First-principles data

Formula	Space group	Method	Shear elastic modulus [GPa]	Elastic modulus [GPa]	Poisson ratio	ρ [g/cm^3]	Bulk modulus −V(∂P/∂V) [GPa]	Ranganathan–Ostoja-Starzewski anisotropy index
tetragonal BaMgPt2Al	I-4m2	r²SCAN	27.7	74.3	0.34	8.84	77.9	0.20
LaRh2Pt3	Cmmm	r²SCAN	80.9	213	0.32	14.2	191	0.20